| Compound | Space group | Theory | Result |
|---|---|---|---|
| Co5Al | P-62m | r2SCAN | modulus of rigidity (G) 79.1 GPa; E-modulus 210 GPa; Poisson ratio (ν) 0.33; crystal density 8.03 g/cc; incompressibility K 203 GPa; universal anisotropy index (5G_V/G_R + K_V/K_R − 6) 0.47 |
| Ni2ThZr3 | No. 42 | r2SCAN | modulus of rigidity (G) 32 GPa; E-modulus 89 GPa |